Simulation summary

[r²SCAN] Ba3Ta2O8 (R-3m): computed direct band gap deformation potential ∂Eg,dir/∂ln V = -3.58 eV, modulus of hydrostatic compression = 70.6 GPa
[r2SCAN+rVV10] Ba7Bi4O (C2/m): computed direct band gap deformation potential ∂Eg,dir/∂ln V = -0.85 eV, modulus of hydrostatic compression = 22.7 GPa
[r2SCAN+rVV10] LaBr2Cl (P21/m): computed direct band gap deformation potential ∂Eg,dir/∂ln V = -1.55 eV, modulus of hydrostatic compression = 33.6 GPa
[r2SCAN+rVV10] C14H10Cl4 (P21): computed direct band gap deformation potential ∂Eg,dir/∂ln V = 0.87 eV, modulus of hydrostatic compression = 10.3 GPa